First-principles data

When N at the O position in hexagonal Ba3(BO3)P in P63/mmc is calculated with DD-RSH-CAM (remark: further charges may be stable), the (0/-1) acceptor level above the valence band is 0.86 eV and the (0/-1) acceptor level below the conduction band is 2.02 eV.